Computed values

Q: What does DFT-HSE06 give for ErBi2O4Cl (space group P4/mmm) (remark: 4f levels left out)?
A: The theoretical least direct gap is 2.79 eV, the theoretical band gap with spin-orbit coupling is 2.29 eV and the theoretical least direct gap with spin-orbit coupling is 2.64 eV.

Q: What does HSEsol give for LuCuSe2 (space group P3m1, No. 156)?
A: The theoretical smallest direct gap is 1.573 eV.

Task: estimate the DFT-r2SCAN result for Ag3LiRb2F12 (space group R-3, No. 148).
Answer: distance to the next valence band 0.03 eV

Task: estimate the DFT-HSE06 result for the (110) surface of tetragonal perovskite TiBaO3 (terminated by a half-occupied layer of O, with BaTiO beneath, from the bulk band edges).
Answer: surface ionization energy 6.7 eV

Task: estimate the PET-MAD-S 1.6 (machine-learned potential) result for PtLaP (space group I41md, No. 109).
Answer: elastic constant C44 37.03 GPa, Poisson's ratio (Hill average) 0.323, longitudinal speed of sound in a polycrystal 3.968 km/s, transverse speed of sound in a polycrystal 2.029 km/s and elastic Debye temperature 244.5 K

Q: What does HSE06+SOC give for In0.4375Al0.5625As0.25P0.75/In0.0625Ga0.9375As0.875P0.125 (substrate: GaAs(110))?
A: The electron barrier from the first layer into the second is -0.116 eV, the hole barrier from the first layer into the second is -0.557 eV, the theoretical first layer's gap is 2.00 eV and the theoretical second layer's gap is 1.32 eV.

Q: What does r2SCAN+rVV10 give for Al3Sc(111)/Al-terminated 312 MAX-structured Ti3AlC2(0001)?
A: The work of separation is 2.35 J/m², the work of adhesion (at most twice the metal's surface energy) is 2.35 J/m², the contact angle is 56 degrees and the spacing is 2.39 Å.

Task: estimate the DFT-r2SCAN result for KH3As4O12 (space group P1).
Answer: distance to the next valence band 0.02 eV